Computed values

| Formula | Space group | Functional | Result |
|---|---|---|---|
| BiAlTe3 | #11 | r²SCAN+rVV10 | ⟨V_Bader⟩(Bi) 28.8 Å^3; ⟨V_Bader⟩(Al) 8.6 Å^3; ⟨V_Bader⟩(Te) 48.2 Å^3 |
| Y2ScHfP4 | #10 | r2SCAN | ⟨V_Bader⟩(Y) 14.6 Å^3; ⟨V_Bader⟩(Sc) 10.7 Å^3; ⟨V_Bader⟩(Hf) 13.6 Å^3; ⟨V_Bader⟩(P) 27.4 Å^3 |
| Ti4Nb4Mo3 | #12 | r2SCAN | ⟨V_Bader⟩(Ti) 12.1 Å^3; ⟨V_Bader⟩(Nb) 18.8 Å^3; ⟨V_Bader⟩(Mo) 20.6 Å^3 |
| La2SbO | #129 | r²SCAN+rVV10 | ⟨V_Bader⟩(La) 22.7 Å^3; ⟨V_Bader⟩(Sb) 44.6 Å^3; ⟨V_Bader⟩(O) 12.6 Å^3 |
| Cs2PbBi | #57 | r²SCAN+rVV10 | ⟨V_Bader⟩(Cs) 41.4 Å^3; ⟨V_Bader⟩(Pb) 44.2 Å^3; ⟨V_Bader⟩(Bi) 53.0 Å^3 |
| C14H10N2O4W | #15 | r²SCAN+rVV10 | ⟨V_Bader⟩(N) 12.5 Å^3; ⟨V_Bader⟩(H) 6.2 Å^3; ⟨V_Bader⟩(W) 13.1 Å^3; ⟨V_Bader⟩(C) 11.0 Å^3; ⟨V_Bader⟩(O) 19.6 Å^3 |
| Ni2SbTe | P-3m1 | r²SCAN+rVV10 | ⟨V_Bader⟩(Ni) 12.6 Å^3; ⟨V_Bader⟩(Sb) 19.9 Å^3; ⟨V_Bader⟩(Te) 30.7 Å^3 |
| C26H18N6O12 | P-1 | r²SCAN+rVV10 | ⟨V_Bader⟩(C) 9.5 Å^3; ⟨V_Bader⟩(H) 5.2 Å^3; ⟨V_Bader⟩(O) 16.7 Å^3; ⟨V_Bader⟩(N) 8.8 Å^3 |
| La3CoGa10 | #47 | r2SCAN | ⟨V_Bader⟩(La) 23.2 Å^3; ⟨V_Bader⟩(Co) 14.8 Å^3; ⟨V_Bader⟩(Ga) 20.1 Å^3 |
| BeAlF5 | C2/c | r2SCAN | ⟨V_Bader⟩(Be) 1.3 Å^3; ⟨V_Bader⟩(Al) 3.0 Å^3; ⟨V_Bader⟩(F) 14.1 Å^3 |
| La6CoPt2Br3 | C2/m | r²SCAN+rVV10 | ⟨V_Bader⟩(La) 25.0 Å^3; ⟨V_Bader⟩(Co) 26.3 Å^3; ⟨V_Bader⟩(Pt) 34.6 Å^3; ⟨V_Bader⟩(Br) 36.3 Å^3 |
| K2Mg(NH2)4 | P21/c | r2SCAN | ⟨V_Bader⟩(K) 20.5 Å^3; ⟨V_Bader⟩(Mg) 5.6 Å^3; ⟨V_Bader⟩(N) 20.4 Å^3; ⟨V_Bader⟩(H) 4.7 Å^3 |
| AcFeO3 | #74 | r²SCAN+U | ⟨V_Bader⟩(Fe) 7.2 Å^3; ⟨V_Bader⟩(Ac) 20.0 Å^3; ⟨V_Bader⟩(O) 12.1 Å^3 |
| Sc2IrGa | #123 | r2SCAN | ⟨V_Bader⟩(Sc) 10.5 Å^3; ⟨V_Bader⟩(Ir) 27.4 Å^3; ⟨V_Bader⟩(Ga) 21.4 Å^3 |
| ZrV4W | #216 | r2SCAN | ⟨V_Bader⟩(Zr) 14.0 Å^3; ⟨V_Bader⟩(V) 13.4 Å^3; ⟨V_Bader⟩(W) 23.6 Å^3 |
| CaAgScTe3 | #63 | r²SCAN+rVV10 | ⟨V_Bader⟩(Ag) 21.1 Å^3; ⟨V_Bader⟩(Ca) 15.2 Å^3; ⟨V_Bader⟩(Sc) 12.2 Å^3; ⟨V_Bader⟩(Te) 38.8 Å^3 |
| Sc4CoNi2Zn | R-3m | r2SCAN | ⟨V_Bader⟩(Sc) 11.2 Å^3; ⟨V_Bader⟩(Co) 21.1 Å^3; ⟨V_Bader⟩(Ni) 21.9 Å^3; ⟨V_Bader⟩(Zn) 21.4 Å^3 |
| Ag6In5Ga | Immm | r2SCAN | ⟨V_Bader⟩(Ag) 19.6 Å^3; ⟨V_Bader⟩(In) 20.5 Å^3; ⟨V_Bader⟩(Ga) 18.4 Å^3 |
| Zr2Fe3Ni4 | C2/m | r2SCAN | ⟨V_Bader⟩(Zr) 13.3 Å^3; ⟨V_Bader⟩(Fe) 12.5 Å^3; ⟨V_Bader⟩(Ni) 13.9 Å^3 |
| La2Ge | #62 | r2SCAN | ⟨V_Bader⟩(La) 30.2 Å^3; ⟨V_Bader⟩(Ge) 34.2 Å^3 |
| Mo3MnB3 | Cmcm | r2SCAN | ⟨V_Bader⟩(Mo) 12.8 Å^3; ⟨V_Bader⟩(Mn) 9.7 Å^3; ⟨V_Bader⟩(B) 8.5 Å^3 |
| AlTaO4 | Cmmm | r2SCAN | ⟨V_Bader⟩(Al) 3.4 Å^3; ⟨V_Bader⟩(Ta) 8.8 Å^3; ⟨V_Bader⟩(O) 12.4 Å^3 |
| PdInGa4 | #140 | r2SCAN | ⟨V_Bader⟩(Pd) 18.8 Å^3; ⟨V_Bader⟩(In) 20.2 Å^3; ⟨V_Bader⟩(Ga) 18.1 Å^3 |
| Li2Rh3B2 | #55 | r2SCAN | ⟨V_Bader⟩(Li) 3.2 Å^3; ⟨V_Bader⟩(Rh) 18.4 Å^3; ⟨V_Bader⟩(B) 7.7 Å^3 |